First-principles data

crystal, symmetry, case, theory, result
Y3Tl, Pm-3m, "+1.5% biaxial strain in (111), no Poisson relaxation", SevenNet-0 (machine-learned potential), "energy relative to the unstrained cell 3.607 meV/atom; mean in-plane stress, positive in tension 1.258 GPa"
NbCoMo4, Cmm2, ε_biax = +1.6% in the (001) plane, PET-MAD-S 1.6 (machine-learned potential), "energy relative to the unstrained cell 7.426 meV/atom; mean in-plane stress, positive in tension 4.826 GPa"
YSc2InN4, I-4m2, ε_biax = -1.6% in the (001) plane, DFT (PBEsol), "energy relative to the unstrained cell 8.060 meV/atom; mean in-plane stress, positive in tension -6.592 GPa"
chalcopyrite CuGaTe2, -, +0.75% uniaxial strain parallel to [001], DFT (PBEsol), "energy relative to the unstrained cell 0.223 meV/atom; uniaxial stress, positive in tension 0.359 GPa"